PBEsol+DMFT gives cubic intermetallic RuIr₃ in Pm-3m (on the lattice of ZrIr3) an electronic heat capacity coefficient of 10.628 mJ/(mol K²).
PBEsol+DMFT gives triclinic C₃₂H₂₂CuN₈O₄S₄ in P1 (at 2 GPa) an electronic heat capacity coefficient of 35.78 mJ/(mol K²).
r2SCAN+rVV10 gives rhombohedral Mg2 P2 Se6 in R-3 a 50 K vibrational entropy of 38 J/(mol K), a 100 K vibrational entropy of 112 J/(mol K), a 200 K vibrational entropy of 233 J/(mol K), a 298 K vibrational entropy of 318 J/(mol K), a 600 K vibrational entropy of 483 J/(mol K) and a 1000 K vibrational entropy of 608 J/(mol K).
r²SCAN gives YNb3Fe8 in P3m1 a formation energy relative to the convex hull of 49 meV/atom, a cohesive energy (E_coh) of 5.04 eV atom⁻¹, an electronic DOS g(EF) of 0.77 per eV per atom, a band-structure Sommerfeld coefficient γ_band of 21.8 mJ/(mol K²) and a density of 7.80 g cm⁻³.
r²SCAN predicts that Ca8NiAu2 in C2/m has a formation energy relative to the convex hull of 52 meV/atom, a cohesive energy (E_coh) of 2.90 eV atom⁻¹, an electronic DOS g(EF) of 0.65 per eV per atom, a band-structure Sommerfeld coefficient γ_band of 16.9 mJ/(mol K²), a density of 3.48 g cm⁻³ and a formation energy per atom including spin-orbit coupling of -0.344 eV atom⁻¹.
PBEsol+DMFT gives rhombohedral titanium silicide (Ti₅Si) in R32 (at 5 GPa) an electronic heat capacity coefficient of 13.878 mJ/(mol K²).
r²SCAN predicts that hexagonal Al3 Ni1 Pd1 Rh1 Zr3 in P-6 has a formation energy relative to the convex hull of 0.0 meV/atom, a cohesive energy (E_coh) of 5.48 eV atom⁻¹, an electronic DOS g(EF) of 0.38 per eV per atom, a band-structure Sommerfeld coefficient γ_band of 8.01 mJ/(mol K²) and a density of 6.80 g cm⁻³.
r²SCAN predicts that Rh2MnIn in Fm-3m has a formation energy relative to the convex hull of 0.0 meV/atom, a cohesive energy (E_coh) of 4.66 eV atom⁻¹, an electronic DOS g(EF) of 0.33 per eV per atom, a band-structure Sommerfeld coefficient γ_band of 3.12 mJ/(mol K²) and a density of 10.21 g cm⁻³.